{"compound": "Fe4CoMgO8", "space_group": "#12", "method": "r²SCAN+U", "magnetic moment [μB per formula unit]": 3.00}
{"compound": "La4TlKO4Te3", "space_group": "#123", "method": "r²SCAN", "magnetic moment [μB per formula unit]": 0.00}
{"compound": "HgKCsGe", "space_group": "#40", "method": "r²SCAN+rVV10", "magnetic moment [μB per formula unit]": 0.00}
{"compound": "Zn3BeSr2P4", "space_group": "#164", "method": "r²SCAN", "magnetic moment [μB per formula unit]": 0.00}
{"compound": "V6In5NiO24", "space_group": "#2", "method": "r²SCAN+U", "remark": "the magnetic order is undecided", "magnetic moment [μB per formula unit]": 1.00}
{"compound": "Cu5Cr", "space_group": "#65", "method": "r²SCAN", "remark": "another spin order may be lower", "magnetic moment [μB per formula unit]": 4.06}
{"compound": "Fe2V3N", "space_group": "#213", "method": "r²SCAN", "magnetic moment [μB per formula unit]": 4.78}
{"compound": "CoCu3", "space_group": "#166", "method": "HSE", "remark": "other calculations of this phase find no net moment", "magnetic moment [μB per formula unit]": 1.97}